Computed values

## AcSI [R-3m, #166]
DFT-r2SCAN results
ρ: 5.36 g/cm3
energy relative to competing phases: -40 meV/atom
cohesive energy Ec: 4.85 eV/atom

## Zn3SbBr3 [Pm]
r2SCAN+rVV10 results
ρ: 4.45 g/cm3
energy relative to competing phases: 47 meV/atom
cohesive energy Ec: 2.38 eV/atom

## AuHg4Te5 [Imm2, #44], non-spin-polarized
DFT-PBE results
ρ: 7.69 g/cm3
cohesive energy Ec: 1.71 eV/atom
total DOS at the Fermi energy: 0.34 per eV per atom

## AlCoO3 [R3c, #161]
r2SCAN+U results
ρ: 5.22 g/cm3
energy relative to competing phases: 23 meV/atom

## RbMoI4 [P21/m]
r2SCAN+rVV10 results
ρ: 4.39 g/cm3
energy relative to competing phases: 75 meV/atom
cohesive energy Ec: 2.86 eV/atom

## scheelite-type AgIO4
r2SCAN+rVV10 results
ρ: 5.99 g/cm3
energy relative to competing phases: 141 meV/atom
cohesive energy Ec: 2.85 eV/atom
experiment: density = 5.57 g/cm³

## CdHg4SeS4 [C2, #5]
DFT-r2SCAN results
ρ: 7.40 g/cm3
cohesive energy Ec: 2.06 eV/atom

## Li3LuAu2Ge2 [P-4m2]
DFT-r2SCAN results
ρ: 9.35 g/cm3
cohesive energy Ec: 3.52 eV/atom
total DOS at the Fermi energy: 0.08 per eV per atom